Simulation summary

We ran r2SCAN+rVV10 on F-43m BP(110) on Pnma LaScO3(100) and found that its separation work is 1.94 J m⁻², its minimum atom–atom distance between film and substrate is 1.46 Å and its interface dipole potential step ΔV is 2.33 eV. When R-3m RbLuS<sub>2</sub>(10-11) with a C2/m CuAl(10-1) overlayer is calculated with r2SCAN+rVV10, the minimum atom–atom distance between film and substrate is 2.34 Å and the interface dipole potential step ΔV is 2.41 eV. When CsRbSiSeS2 [C2/m] is calculated with HSE06, the calculated electronic band gap is 3.61 eV. We ran r2SCAN on a neutral Zn vacancy in Ba2ZnOsO6 [Fm-3m] (Zn-rich) and found that its unrelaxed defect formation energy is 3.63 eV and its change in total magnetic moment is -2 Bohr magnetons. When electrons in K2AgNbS4 [Fddd] is calculated with r2SCAN + SOC, the Seebeck coefficient at 900 K and a carrier concentration of 1e+18 cm⁻³ is -783 μV K⁻¹, the Seebeck coefficient at 900 K and a carrier concentration of 1e+19 cm⁻³ is -585 μV K⁻¹, the Seebeck coefficient at 900 K and a carrier concentration of 1e+20 cm⁻³ is -386 μV K⁻¹ and the Seebeck coefficient at 900 K and a carrier concentration of 1e+21 cm⁻³ is -188 μV K⁻¹. When Mg<sub>2</sub>HfB<sub>6</sub> [P6/mmm, no. 191] is calculated with r2SCAN, the formation enthalpy is -0.48 eV/atom. We ran r2SCAN+rVV10 on Sr<sub>6</sub>BiSb<sub>2</sub>As [P2<sub>1</sub>/c, no. 14] and found that its calculated electronic band gap is 1.03 eV. When a Mg-on-Sn antisite defect in MgBeSn<sub>2</sub>As<sub>4</sub> [I-4, no. 82] (site 2d at 0 0.5 0.75, in the growth that favours it most) is calculated with r2SCAN+rVV10 with HSE06 band edges (remark: further charges may be stable), the defect formation enthalpy with the Fermi energy at midgap is 1.02 eV.